When thallium(I) fluoride in F-43m is calculated with r2SCAN+rVV10, the unit cell volume (Z = 4) is 212.6 Å³. We ran r²SCAN on ScP₅ in P2₁/m and found that its conventional cell volume is 224.6 Å³, its number of formula units Z is 2 and its volume per atom is 18.72 Å³. When LiGeBO₄ in I-4 is calculated with PBEsol, the conventional cell volume (Z = 2) is 140.4 Å³ and the volume per atom is 10.03 Å³. We ran r2SCAN+rVV10 on Zr₈Si₃Ge in P422 and found that its unit-cell volume is 233.0 Å³ and its number of formula units Z is 1. When iron(II) molybdate in F-43m is calculated with r²SCAN, the cell volume V (Z = 4) is 609.4 Å³. We ran r²SCAN on ZrCuLuS₄ in Imma and found that its cell volume V is 590.8 Å³ and its number of atoms in the cell is 28. When ZrZn₂O₄ in Imma is calculated with vdW-DF3-opt2, the cell volume (Z = 4) is 334.9 Å³. When rubidium dibromoiodide in P6₃/mmc is calculated with PBEsol, the volume of the unit cell (Z = 2) is 425.8 Å³. When Mo₂PtWS₈ in P-6m2 is calculated with BEEF-vdW, the unit cell volume (12 atoms) is 239.8 Å³. We ran r²SCAN on Al₃Zn₃Hf in R-3m and found that its unit cell volume (hexagonal axes) is 375.4 Å³ and its number of atoms in the cell is 21. We ran PBEsol on In2AuSb3 in Imm2 and found that its cell volume is 389.6 Å³, its number of atoms in the cell is 12 and its volume per atom is 32.47 Å³. We ran r²SCAN on Ca₂SeTe in R3m and found that its volume of the conventional unit cell (hexagonal axes) is 476.4 Å³ and its number of formula units Z is 3.